At the r²SCAN+rVV10 level, triclinic C₁₀H₁₈O₃ (P1̄) shows an elastic constant (C11) of 18.7 GPa, an elastic constant (C12) of 8.0 GPa, an elastic constant (C13) of 7.6 GPa, an elastic constant (C22) of 25.5 GPa, an elastic constant (C23) of 7.0 GPa and an elastic constant (C33) of 25.9 GPa.
At the r²SCAN+rVV10 level, LaY2Sb2 (P4/mbm) shows a shear modulus of 42.2 GPa, a Young's modulus of 103 GPa, a Poisson ratio of 0.23, a density of 6.35 g/cm³, a hydrostatic bulk modulus of 62.9 GPa and a universal anisotropy index of 0.08.
At the r²SCAN+rVV10 level, P21/c ZrO2(11-1) on P-421m BaS3(001) shows a work of separation of 0.640 J/m², a shortest distance across of 2.62 Å and an interface dipole of -0.442 eV.
At the r²SCAN level, orthorhombic Ru₃Y₂ (Cmce) shows an absorption of a small sphere in water (400 to 700 nm) of 10 μm²/μm³ and an absorption of a small sphere in water (700 to 1350 nm) of 3.8 μm²/μm³.
At the r²SCAN level, hexagonal Os₇B₃ (P6₃mc) shows a volume of 11.7 Å³ per atom.
At the HSE level, Zr on the Hf site paired with Sr on the Hf site (Zr_Hf–Sr_Hf) in monoclinic HfO₂ (P2₁/c) shows a binding energy (positive if they attract) (Fermi level at mid-gap) of 0.05 eV and a binding energy (positive if they attract) (Fermi level at the conduction band's bottom) of -0.06 eV.
According to DD-RSH-CAM, half-Heusler LiZnAs (F-43m) has a calculated band gap of 1.62 eV. Experimentally, it has a band gap of 1.51 eV.
At the r²SCAN level, orthorhombic CuPd₁₄Te (Amm2) shows a magnetisation of 0.12 T and a spin polarisation at Fermi level of -37 %.